## monoclinic CsCu2Sc3Se6 in C2/m
r²SCAN shifted to the HSE06 gap results
refractive index at long wavelengths: 2.72
electronic permittivity: 7.40
refractive index at 589 nm: 3.30
birefringence at long wavelengths: 0.106
birefringence at 589 nm: 0.279
onset of direct absorption at 1 per μm: 1.94 eV

## Sb2O2BrCl in P4mm
r²SCAN+rVV10 shifted to the HSE06 gap results
refractive index at long wavelengths: 2.51
electronic permittivity: 6.32
refractive index at 589 nm: 2.65
birefringence at long wavelengths: 0.274
birefringence at 589 nm: 0.320
onset of direct absorption at 1 per μm: 3.62 eV

## MgSnF4 in P-1
r²SCAN shifted to the HSE06 gap results
refractive index at long wavelengths: 1.72
electronic permittivity: 2.95
refractive index at 589 nm: 1.76
birefringence at long wavelengths: 0.100
birefringence at 589 nm: 0.128
Abbe number: 25

## FeIrCl6 in P-31c
r²SCAN+U+rVV10 shifted to the HSE06 gap results
refractive index at long wavelengths: 2.22
electronic permittivity: 4.94
refractive index at 589 nm: 3.06
birefringence at long wavelengths: 0.176
birefringence at 589 nm: 0.683
onset of direct absorption at 1 per μm: 2.04 eV

## triclinic Al2Si2O5(OH)4 in P1
r²SCAN+rVV10 shifted to the HSE06 gap results
refractive index at long wavelengths: 1.55
electronic permittivity: 2.40
refractive index at 589 nm: 1.56
birefringence at long wavelengths: 0.036
birefringence at 589 nm: 0.036
Abbe number: 91
experimental value: refractive index 1.565 (kaolinite, at 589 nm, single listed index), size of the birefringence 0.006 (kaolin, at 589 nm)

## monoclinic Na2Cr3Cl8 in C2/m
r²SCAN+U+rVV10 shifted to the HSE06 gap results
refractive index at long wavelengths: 1.72
electronic permittivity: 2.95
refractive index at 589 nm: 1.74
birefringence at long wavelengths: 0.067
birefringence at 589 nm: 0.072
Abbe number: 39

## tetragonal RbLa2CoO5 in P4/mbm
r²SCAN+U shifted to the HSE06 gap results
refractive index at long wavelengths: 2.12
electronic permittivity: 4.50
refractive index at 589 nm: 2.21
birefringence at long wavelengths: 0.090
birefringence at 589 nm: 0.135
Abbe number: 15

## rhombohedral PbMg3Br8 in R-3m
r²SCAN shifted to the HSE06 gap + spin-orbit coupling results
refractive index at long wavelengths: 1.96
electronic permittivity: 3.84
refractive index at 589 nm: 2.02
birefringence at long wavelengths: 0.073
birefringence at 589 nm: 0.085
Abbe number: 20

## monoclinic RbVO2(SO4)·3H2O in P21
r²SCAN shifted to the HSE06 gap results
refractive index at long wavelengths: 1.66
electronic permittivity: 2.77
refractive index at 589 nm: 1.69
birefringence at long wavelengths: 0.114
birefringence at 589 nm: 0.122
Abbe number: 35

## Pb2MgTeO6 in Fm-3m
r²SCAN shifted to the HSE06 gap results
refractive index at long wavelengths: 2.22
electronic permittivity: 4.91
refractive index at 589 nm: 2.28
Abbe number: 26
onset of direct absorption at 1 per μm: 4.38 eV
theoretical onset above band gap: 0.24 eV

## triclinic AgBSe2 in P-1
r²SCAN+rVV10 shifted to the HSE06 gap results
refractive index at long wavelengths: 2.40
electronic permittivity: 5.76
refractive index at 589 nm: 2.65
birefringence at long wavelengths: 0.428
birefringence at 589 nm: 0.712
onset of direct absorption at 1 per μm: 2.53 eV

## tetragonal Ba2AuScO4 in P4/mmm
r²SCAN shifted to the HSE06 gap results
refractive index at long wavelengths: 2.10
electronic permittivity: 4.40
refractive index at 589 nm: 2.17
birefringence at long wavelengths: 0.096
birefringence at 589 nm: 0.124
Abbe number: 19

## BaInP in P3m1
r²SCAN+rVV10 shifted to the HSE06 gap results
refractive index at long wavelengths: 3.57
electronic permittivity: 12.7
refractive index at 589 nm: 4.00
birefringence at long wavelengths: 0.032
birefringence at 589 nm: 0.563
onset of direct absorption at 1 per μm: 0.85 eV

## tetragonal CoMnAlO4 in P4122
r²SCAN+U shifted to the HSE06 gap results
refractive index at long wavelengths: 2.01
electronic permittivity: 4.04
refractive index at 589 nm: 2.08
birefringence at long wavelengths: 0.194
birefringence at 589 nm: 0.232
onset of direct absorption at 1 per μm: 2.85 eV

## rhombohedral BaZn2V2O8 in R-3
r²SCAN shifted to the HSE06 gap results
refractive index at long wavelengths: 2.04
electronic permittivity: 4.16
refractive index at 589 nm: 2.09
birefringence at long wavelengths: 0.024
birefringence at 589 nm: 0.023
Abbe number: 28

## monoclinic Rb4(O2)2Cl in P2/m
r²SCAN+rVV10 shifted to the HSE06 gap results
refractive index at long wavelengths: 1.53
electronic permittivity: 2.35
refractive index at 589 nm: 1.56
birefringence at long wavelengths: 0.092
birefringence at 589 nm: 0.130
onset of direct absorption at 1 per μm: 2.77 eV